| Crystal | Space group | Theory | Result |
|---|---|---|---|
| HfMoO₄ | I4₁/amd | r2SCAN+U | sizes of spin moments (with spin-orbit coupling, Mo) 1.31 μB; net spin moment (with spin-orbit coupling) 2.00 μB per formula unit |
| UNpCl₆ | R3̄ | r2SCAN+U | sizes of spin moments (with spin-orbit coupling, U) 2.62 μB; sizes of spin moments (with spin-orbit coupling, Np) 3.57 μB; net spin moment (with spin-orbit coupling) 6.78 μB per formula unit |
| Co₂NiIr₃ | Cmmm | r²SCAN | sizes of spin moments (with spin-orbit coupling, Ni) 0.64 μB; net spin moment (with spin-orbit coupling) 0.94 μB per formula unit |
| PbMoP₂O₈ | C2/c | r2SCAN+U | sizes of spin moments (with spin-orbit coupling, Mo) 1.05 μB |